| crystal | space group | case | functional | result |
|---|---|---|---|---|
| Pd₇Se₂(1 0 0) surface | P2₁/c | top layer Pd, then Pd and Se | r²SCAN | electron work function 4.80 eV |
| Zr₂S₃Te | P3m1 | under biaxial strain of +1% in the (0001) plane | LAK | calculated band-gap energy 0.00 eV |
| Be3Mn4Si3O12S | P-43n | - | r2SCAN+U | electric field gradient (EFG) V_zz at beryllium nuclei -0.008 ×10²¹ V/m²; η_Q(Be) 0.07; modulus of the beryllium nuclear quadrupole coupling e²Qq/h 0.011 MHz; highest Be NQR frequency 0.005 MHz; electric field gradient (EFG) V_zz at manganese nuclei -1.33 ×10²¹ V/m²; η_Q(Mn) 0.00 |
| NiAl2 | Fm-3m | - | PBEsol | lowest ω_opt(Γ) (< 0 if imaginary) 278.8 1/cm |
| IrRu₃Y₂ | P6₃/mmc | Ir-193 Mossbauer data | r²SCAN | Ir Mössbauer shift δ (w.r.t. Ir metal) 1.30 mm/s |
| NbY₆O₁₂ | R3̄ | - | r2SCAN shifted to the HSE06 gap | calculated onset–gap separation (E_onset − E_gap) 0.04 eV; direct absorption edge (α = 10 μm⁻¹) 1.84 eV; ideal solar cell efficiency for a 0.5 μm thick absorber with direct absorption only 27.3 % |
| AuZr₄Ge | P4/mcc | - | r²SCAN | compression modulus 123 GPa |
| SrGeOSe₂ | P2₁2₁2₁ | calculated at 600 K | r²SCAN | lattice thermal conductivity 0.63 W/(m·K); lattice thermal conductivity κ_l in the absence of isotopic disorder 0.63 W/(m·K); lattice thermal conductivity including grain-boundary scattering (100 nm grains) 0.57 W/(m·K); lattice thermal diffusivity α_L 0.39 mm²/s; heat capacity at constant volume (C_v) 1.60 MJ/(m³ K); heat-capacity-weighted phonon–phonon linewidth in per cent of frequency 5.3 |